Sc8Si2N2Se3S (space group C2/m) by PET-OMAD-S (machine-learned potential) → lowest zone-center optical phonon frequency (negative if imaginary) 76.14 cm⁻¹
La5SrP6 (space group C2/m) by r2SCAN+rVV10 → calculated energy gap 0.00 eV
NbPd3 (112)/Mg (0001) stack, coincidence cell 2 by r2SCAN+rVV10 → ideal work of separation 2.77 J/m², shortest interatomic distance across the interface 2.49 angstrom, Φ(film) − Φ(substrate) 1.02 eV
CoMnP6 (space group C2/m) by r2SCAN → N_3d(EF) of Mn in states/(eV·Mn atom) 1.39, N_3d(EF) of Co in states/(eV·Co atom) 0.15, N_3p(EF) of P in states/(eV·P atom) 0.11
Cs2TeCl2Br4 (space group I4/mmm) by HSE06 → calculated energy gap 2.91 eV
PdCu3Pb2O7 (space group P2/m) by r2SCAN → E_f -0.81 eV/atom
IrSr3LiO6 (space group C2/c) by HSE06 → size of the largest magnetic moment inside any iridium atomic sphere 0.89 μB, size of the largest magnetic moment inside any oxygen atomic sphere 0.17 μB
V3Te2Se2 (space group C2/m) by r2SCAN → stiffness coefficient c44 43.8 GPa, stiffness coefficient c55 36.0 GPa, stiffness coefficient c66 57.9 GPa, stiffness coefficient c15 -7.3 GPa, stiffness coefficient c25 -0.2 GPa, stiffness coefficient c35 -0.8 GPa